According to r2SCAN meta-GGA, orthorhombic ordered Mg0.75Cd0.25O in Pmn2_1, no. 31 (remark: signs depend on the cell's orientation) has an electro-optic coefficient r33 of -3.53 pm/V, an electro-optic coefficient r13 of 1.24 pm/V, an electro-optic coefficient r23 of 1.23 pm/V, an electro-optic coefficient r42 of 1.08 pm/V and an electro-optic coefficient r51 of 1.01 pm/V.
At the r2SCAN and r2SCAN+rVV10 level, tetragonal Sr4BiPO in I4mm, no. 107 (remark: signs depend on the cell's orientation) shows an electro-optic coefficient r13 of 2.02 pm/V, an electro-optic coefficient r33 of -1.27 pm/V and an electro-optic coefficient r51 of 1.26 pm/V.
At the r2SCAN and r2SCAN+rVV10 level, triclinic barium hexafluoroarsenate (Ba(AsF6)2) in P1, no. 1 (remark: signs depend on the cell's orientation) shows an electro-optic coefficient r33 of 0.03 pm/V, an electro-optic coefficient r11 of 0.03 pm/V, an electro-optic coefficient r53 of -0.03 pm/V, an electro-optic coefficient r62 of -0.03 pm/V, an electro-optic coefficient r51 of -0.01 pm/V and an electro-optic coefficient r42 of -0.01 pm/V.
At the r2SCAN meta-GGA level, tetragonal magnesium gallium sulfide (MgGa2S4) in I-4, no. 82 (remark: signs depend on the cell's orientation) shows an electro-optic coefficient r41 of 2.12 pm/V, an electro-optic coefficient r63 of 1.97 pm/V, an electro-optic coefficient r13 of 0.32 pm/V and an electro-optic coefficient r51 of 0.11 pm/V.
According to r2SCAN meta-GGA, orthorhombic Ca3ZnO4 in Pmn2_1, no. 31 (remark: signs depend on the cell's orientation) has an electro-optic coefficient r33 of -3.26 pm/V, an electro-optic coefficient r13 of -0.31 pm/V, an electro-optic coefficient r23 of -0.27 pm/V, an electro-optic coefficient r42 of -0.07 pm/V and an electro-optic coefficient r51 of -0.05 pm/V.
According to r2SCAN meta-GGA, hexagonal caesium tetrafluoroaluminate (CsAlF4) in P-62m, no. 189 (remark: signs depend on the cell's orientation) has an electro-optic coefficient r11 of -1.48 pm/V.
According to r2SCAN and r2SCAN+rVV10, monoclinic boron fluoride oxide (BOF) in Cm, no. 8 (remark: signs depend on the cell's orientation) has an electro-optic coefficient r13 of -0.41 pm/V, an electro-optic coefficient r11 of -0.35 pm/V, an electro-optic coefficient r51 of -0.13 pm/V and an electro-optic coefficient r33 of 0.01 pm/V.